DFT results

crystal & symmetry & case & method & remark & result \\
\hline
B$_{3}$Ca$_{4}$LiN$_{6}$ & Im-3m & electron transport & r2SCAN + spin-orbit coupling & - & Seebeck coefficient at 600 K and a carrier concentration of 1e+18 cm⁻³ -474 μV/K; Seebeck coefficient at 600 K and a carrier concentration of 1e+19 cm⁻³ -279 μV/K; Seebeck coefficient at 600 K and a carrier concentration of 1e+20 cm⁻³ -111 μV/K \\
BaCaPb & Pnma & electron transport & HSE06 + spin-orbit coupling & - & Seebeck coefficient at 600 K and a carrier concentration of 1e+18 cm⁻³ -224 μV/K; Seebeck coefficient at 600 K and a carrier concentration of 1e+19 cm⁻³ -261 μV/K; Seebeck coefficient at 600 K and a carrier concentration of 1e+20 cm⁻³ -117 μV/K; Seebeck coefficient at 600 K and a carrier concentration of 1e+21 cm⁻³ -75 μV/K \\
indium(III) selenide & P-3m1 & electron transport & r2SCAN + spin-orbit coupling & The undoped crystal's own electrons and holes change the coefficient by 10 μV/K or more up to 10¹⁸ per cm³ at 300 K, up to 10¹⁹ at 600 K and up to 10²⁰ at 900 K, and the second set's often at heavier doping and lower temperature too. Those values hang on the gap, and on giving electrons and holes the same relaxation time. r2SCAN usually makes a gap too narrow. HSE06 gives these bands a gap of 0.60 eV & Seebeck coefficient at 600 K and a carrier concentration of 1e+18 cm⁻³ -128 μV/K; Seebeck coefficient at 600 K and a carrier concentration of 1e+19 cm⁻³ -203 μV/K; Seebeck coefficient at 600 K and a carrier concentration of 1e+20 cm⁻³ -139 μV/K \\
zinc nitrate & R-3 & free holes & HSE06 + spin-orbit coupling & The holes are so heavy that they may hop rather than move in bands, which the calculation assumes & Seebeck coefficient at 600 K and a carrier concentration of 1e+18 cm⁻³ 820 μV/K; Seebeck coefficient at 600 K and a carrier concentration of 1e+19 cm⁻³ 622 μV/K; Seebeck coefficient at 600 K and a carrier concentration of 1e+20 cm⁻³ 423 μV/K; Seebeck coefficient at 600 K and a carrier concentration of 1e+21 cm⁻³ 224 μV/K \\